Calculated properties

| Crystal | Symmetry | Functional | Result |
|---|---|---|---|
| Li2Ta5NbO16 | Pc | r2SCAN+rVV10 | volume of the conventional unit cell 542.0 Å³; number of formula units Z 2; volume per atom 11.29 Å³ |
| In3LuSr2O8 | No. 166 | MACE-MPA-0 (machine-learned potential) | unit cell volume (hexagonal axes) 663.5 Å³; number of formula units Z 3 |
| Pb3InRu2 | No. 69 | r2SCAN+SOC | conventional cell volume 558.3 Å³; number of atoms in the cell 24; volume per atom 23.26 Å³ |
| WLi2NaF6 | No. 148 | SevenNet-l3i5 (machine-learned potential) | cell volume V (hexagonal axes, 30 atoms) 389.1 Å³ |
| SnMn3Br8 | No. 166 | r2SCAN+U+rVV10 | conventional cell volume (hexagonal axes) 1038 Å³; number of atoms in the cell 36; volume per atom 28.83 Å³ |
| LiAu3Y4 | No. 123 | PET-OMat-S (machine-learned potential) | unit cell volume 190.8 Å³; number of atoms in the cell 8; volume per atom 23.85 Å³ |
| Rh3Mn3LaP4 | No. 187 | PET-OMat-S (machine-learned potential) | volume of the conventional unit cell (Z = 1) 155.5 Å³; volume per atom 14.14 Å³ |
| FeGe2 | I4/mcm | MACE-MPA-0 (machine-learned potential) | volume of the unit cell (Z = 4) 175.7 Å³ |
| BiSbTe3 | No. 160 | PBEsol+D3(BJ) | volume of the unit cell (hexagonal axes, 15 atoms) 474.6 Å³ |
| TiMgSrO4 | No. 62 | r2SCAN | cell volume V 341.9 Å³; number of formula units Z 4 |
| Al2LuScS6 | No. 14 | r2SCAN | conventional cell volume (Z = 2) 401.3 Å³ |
| Ba4AsI5 | No. 71 | r2SCAN | cell volume V (Z = 2) 946.8 Å³ |
| SnAg2BaS4 | No. 23 | HSE06 | cell volume V (Z = 2) 410.4 Å³ |
| In5N2As3 | No. 44 | r2SCAN | unit cell volume 449.6 Å³; number of atoms in the cell 20 |
| AlInCO | No. 156 | PBEsol | unit cell volume 54.69 Å³; number of atoms in the cell 4; volume per atom 13.67 Å³ |
| Ru2MoV5C2N2 | No. 5 | SevenNet-l3i5 (machine-learned potential) | cell volume 269.0 Å³; number of atoms in the cell 24; volume per atom 11.21 Å³ |